Computed values

crystal, space group, method, cell volume [Å³], number of formula units Z
Rh₇Zn, Fm3̄m, HSE12s, 427.9, 4